Calculated properties

Formula & Space group & Method & Result & experimental value \\
\hline
orthorhombic Rh4La3Sb4 & Immm & r²SCAN & energy above hull 13 meV/atom; cohesive energy 4.99 eV/atom; states at Fermi level 0.45 per eV per atom; unenhanced Sommerfeld coefficient 11.7 mJ/(mol K²); density 8.43 g/cm³; formation energy with spin-orbit coupling -1.014 eV/atom & - \\
hexagonal silica (SiO2) & P61 & r²SCAN, harmonic & ratio of the lowest phonon gap's upper edge to its lower (1 if there is no gap) by r2SCAN 1.02; zero-point energy by r2SCAN 105.0 meV per atom; vibrational entropy at 298 K by r2SCAN 43.8 J/(mol K) & SiO2 (phase not stated): standard entropy 41.84 J/(mol K) (298 K) \\
YPd4Cu2Ga & R-3m & r²SCAN & energy above hull 101 meV/atom; cohesive energy 4.42 eV/atom; states at Fermi level 0.45 per eV per atom; unenhanced Sommerfeld coefficient 8.48 mJ/(mol K²); density 9.58 g/cm³ & - \\
orthorhombic GaLa2Si3 & Imm2 & r²SCAN & energy above hull 0.0 meV/atom; cohesive energy 4.88 eV/atom; states at Fermi level 0.36 per eV per atom; unenhanced Sommerfeld coefficient 5.10 mJ/(mol K²); density 5.39 g/cm³ & - \\